a-Y0.65Sr0.3Al0.05O1.35
functional: r2SCAN
remark: a learned potential made the glass
ε(0): 16.290

a-Si0.48Al0.47P0.05O1.79
functional: r2SCAN
remark: a learned potential made the glass
ε(0): 5.26

a-Si0.5Al0.34P0.16O1.91
functional: r2SCAN
remark: a learned potential made the glass
ε(0): 4.779

a-Ta0.52Ba0.19Ti0.17Zr0.12O2.07
functional: r2SCAN
remark: a learned potential made the glass
ε(0): 18.6

a-In0.69Zn0.31Ox
functional: r2SCAN
remark: a learned potential made the glass
ε(0): 15.511

a-Sn0.53Zn0.47Ox
functional: r2SCAN
remark: a learned potential made the glass
ε(0): 14.836

amorphous Hf51Si37Al12 oxide
functional: r2SCAN
remark: a learned potential made the glass
ε(0): 11.023

a-Al0.55B0.25Si0.2O1.6
functional: r2SCAN
remark: a learned potential made the glass
ε(0): 5.845

a-Ta0.71Hf0.29O2.355
functional: r2SCAN
remark: a learned potential made the glass
ε(0): 19.501

amorphous Ta72Si28 oxide
functional: r2SCAN
remark: a learned potential made the glass
ε(0): 12.363